Computed values

tetragonal CuNiTe₂ (space group P-4m2, no. 115) by r2SCAN+rVV10 → Vzz(Cu) 1.58 ×10²¹ V/m², electric field gradient asymmetry η at the copper nucleus 0.00, unsigned quadrupole coupling constant (QCC) of Cu 8.41 MHz, highest NQR transition frequency for Cu 4.21 MHz, Vzz(Ni) 2.85 ×10²¹ V/m², electric field gradient asymmetry η at the nickel nucleus 0.00
triclinic C₁₆H₂₆Cu₂N₄O₁₂ (space group P-1, no. 2), (1 0 -1) surface, terminated by H (out of CH₃O₂) over H (out of H₂O), CH (out of CH₂O), H, C, H, 2 H, H, O, HO (out of CH₂O), C, HO (out of H₂O), C₃N, CH₂O₂ (out of CH₃O₂) and O, from the bulk band edges by r2SCAN+rVV10 → surface electron affinity (EA) 3.56 eV
monoclinic CsRbBeBr₄ (space group P2₁/m, no. 11) by DFT (r2SCAN) → r2SCAN band gap without spin-orbit coupling 5.38 eV
Ti₃SiC₂ on a GaN(10-10) substrate by r2SCAN with HSE06 band edges (remark: this method failed its lab check) → n-type Schottky barrier height 0.68 eV, p-type Schottky barrier height 2.47 eV [experiment: Ti3SiC2 on GaN: Schottky barrier for holes 0.7 eV (p-type; sputtered Ti-Si-C film annealed at 1073 K to form Ti3SiC2, current-voltage)]
hexagonal NbS₂ (space group P6₃/mmc, no. 194), -3% axial strain along [11-20] at fixed cross-section by rev-vdW-DF2 → DOS within ~0.4 eV of EF 0.567 states/eV per atom
PtAl, (110) film, about 9 Å thick by DFT-PBEsol → DOS within ~0.2 eV of EF 0.391 states/eV per atom
tetragonal InAlP₂ (space group I-42d, no. 122) by DFT (r2SCAN) (remark: without LO-TO splitting) → ω_max(Γ) 439 1/cm
Pnma LaRhO₃(001)/F-43m AlAs(110) interface by r2SCAN+rVV10 with HSE06 band edges → VBM of LaRhO₃ relative to AlAs -0.923 eV, CBM of LaRhO₃ relative to AlAs -0.756 eV
alpha-NbPt₃, neutral Nb vacancy defect, Nb-rich growth conditions by DFT (r2SCAN) → formation energy before relaxation 4.06 eV, total magnetic moment change ΔM 0.0 Bohr magnetons
monoclinic Na₃MoF₇ (space group Cm, no. 8) by r2SCAN+U → effective valence band density of states (300 K) 2e+21 cm^-3, spacing between the uppermost valence band and the next one of like spin 0.00 eV, energy separation between the spin-up and spin-down valence-band maxima 2.13 eV
monoclinic RbTaO3 (space group C2/m), Ti on Ta's site, site 4h at 0 0.19 0.5 by hybrid DFT (HSE06) → (−/2−) double acceptor level above the valence band 4.66 eV, (−/2−) double acceptor level below the conduction band 0.47 eV
a-(In₂O₃)₀.₂₁₁(Al₂O₃)₀.₁₉₇(SnO₂)₀.₃₃₈(ZnO)₀.₂₅₄ by r2SCAN with HSE06's shift (remark: a learned potential made the glass) → real part of the refractive index at 633 nm 1.968